* rock-salt InSe: DFT-HSE06 unit cell volume 200.9 Å³, number of formula units Z 4
* PtGe (P3m1): vdW-DF3-opt1 unit cell volume 111.7 Å³, number of atoms in the cell 6
* tetragonal WSi2 (I4/mmm): DFT-r2SCAN unit cell volume (6 atoms) 80.27 Å³
* Ir4NiGd (P-6m2, #187): DFT-r2SCAN unit cell volume (6 atoms) 99.30 Å³, volume per atom 16.55 Å³